Calculated properties

According to r2SCAN, CuPdTeO6 (C2/c) (at 600 K) has an a-axis κ_ph within one 100 nm crystallite of 4.5 W m-1 K-1, a lattice thermal conductivity along the b axis within a single 100 nm grain of 4.8 W m-1 K-1 and a lattice thermal conductivity κ_L of an individual 100 nm crystallite along the c axis of 2.4 W m-1 K-1.